{"compound": "As1 Bi1 Cd2 S6", "space_group": "P312", "method": "PBE", "volume of the unit cell (Z = 1) [Å³]": 257.2, "volume per atom [Å³]": 25.72}
{"compound": "GeSiCSn", "space_group": "P3m1", "method": "PET-MAD-S 1.6 (machine-learned potential)", "volume of the conventional unit cell [Å³]": 148.0, "number of atoms in the cell": 8}
{"compound": "Hf1 Sb1 Zr1", "space_group": "C2/c", "method": "HSE03", "unit cell volume [Å³]": 532.8, "number of atoms in the cell": 24, "volume per atom [Å³]": 22.20}
{"compound": "ordered CdSe0.25S0.75", "space_group": "P-43m", "method": "PBE+D3", "volume of the unit cell (8 atoms) [Å³]": 206.2, "volume per atom [Å³]": 25.78}